compound; symmetry; case; theory; remark; ΔE_f [eV]
RhCo3Sb12; R-3; neutral Co-on-Sb antisite (next to 2 Co), 32-atom cell, from the pure elements; GGA-PBEsol; -; 3.21
Ge4Te3Se; P2/c; neutral Se vacancy, Se-rich; r²SCAN+rVV10; -; 2.15
MnRh3Zn4; P4/mmm; neutral vacant Rh site (8-fold site), 32-atom supercell, referenced to the pure elements; r²SCAN+rVV10; -; 1.04
Ge5Si2C9; Pm; neutral vacant C site (site 8 of 9), 32-atom supercell, referenced to the pure elements; HSE; doubtful: it includes the strain energy of another functional's geometry; 0.05